Q: What does r²SCAN with spin–orbit coupling give for p-type transport in rhodium tin telluride (RhSnTe) (P21/c) (remark: The undoped crystal's own electrons and holes change the coefficient by 10 μV/K or more up to 10¹⁸ per cm³ at 300 K, up to 10¹⁹ at 600 K and up to 10²⁰ at 900 K, and the second set's often at heavier doping and lower temperature too. Those values hang on the gap, and on giving electrons and holes the same relaxation time. r2SCAN usually makes a gap too narrow. HSE06 gives these bands a gap of 0.49 eV)?
A: The maximum PF/τ at 300 K with a Seebeck coefficient of at least 100 μV/K in magnitude is 13 ×10¹⁰ W/(m K² s).